MgBeZn4S6 (space group P3m1) / PBEsol / θD from the mean sound velocity 373.8 K
NbMnPd2 (space group P4/mmm) / r²SCAN / reflectance dip wavelength 390 nm / dip reflectance 54 %
Tl2CdMoF6 (space group Fm-3m) / r2SCAN+U / volume per atom 17.3 Å³ per atom
Li2PbO3 (space group C2/c) / r²SCAN / single-crystal elastic constant C11 187 GPa / single-crystal elastic constant C12 67.2 GPa / single-crystal elastic constant C13 31.8 GPa / single-crystal elastic constant C22 182 GPa / single-crystal elastic constant C23 30.3 GPa / single-crystal elastic constant C33 145 GPa
Ag2GeSSe2 (space group Cmc21) / HSE06 / calculated direct band gap 1.333 eV
Ga2CrMoO6 (space group C2/c), temp. 300 K / r2SCAN+U / cutoff frequency for 50% of the phonon heat transport in 100 nm grains 99 cm-1 / cutoff frequency for 90% of the phonon heat transport in 100 nm grains 237 cm-1
LaCu2AlSn (space group P4/nmm) / r²SCAN / unscreened Drude plasma energy 4.75 eV / smallest eigenvalue of the unscreened plasma frequency tensor 4.21 eV / lowest plasmon energy 13.35 eV / plasmonic quality factor −ε1/ε2 at 633 nm 0.01 / opaque-surface solar absorptance α_sol 43 % / T_lum (film thickness 10 nm) 31 %
U6Mn (space group I4/mcm) / r²SCAN / average Bader volume per U atom 20.6 Å3 / average Bader volume per Mn atom 13.6 Å3
NiPSe3 (space group C2/m), (130) surface plane, terminated by 2 Se over Se, from the bulk band edges / HSE06 / surface EA 3.80 eV
NH4CsI2 (space group I41/amd) / r2SCAN+rVV10 / me* 0.36 m0
beta-PbO (space group Pbcm), (100) surface / r2SCAN+rVV10 / surface electron affinity (semilocal DFT) 2.75 eV / surface semilocal ionization energy 5.10 eV
ScSiTe3 (space group P-31m), p-type carriers / r2SCAN+SOC (remark: The undoped crystal's own electrons and holes change the coefficient by 10 μV/K or more up to 10¹⁸ per cm³ at 600 K and up to 10¹⁹ at 900 K, and the second set's often at heavier doping and lower temperature too. Those values hang on the gap, and on giving electrons and holes the same relaxation time. r2SCAN usually makes a gap too narrow. HSE06 gives these bands a gap of 0.97 eV) / thermoelectric power (TEP) at room temperature with doping of 1e+18 per cubic centimetre 427 uV/K / thermoelectric power (TEP) at room temperature with doping of 1e+19 per cubic centimetre 241 uV/K / thermoelectric power (TEP) at room temperature with doping of 1e+20 per cubic centimetre 108 uV/K / thermoelectric power (TEP) at room temperature with doping of 1e+21 per cubic centimetre 30 uV/K